DFT results

Y3Co7Pd2 (space group R-3m) by SevenNet-0 (machine-learned potential) => volume of the conventional unit cell (hexagonal axes, Z = 3) 540.0 Å³
SnMoO4 (space group No. 31) by r2SCAN+U => volume of the conventional unit cell 142.1 Å³, number of atoms in the cell 12
Sc6Zn6SnPb2 (space group No. 12) by r2SCAN => volume of the conventional unit cell 589.9 Å³, number of atoms in the cell 30
Sr7CoRh8Te8O48 (space group No. 1) by HSE06 => volume of the conventional unit cell 1000 Å³, number of formula units Z 1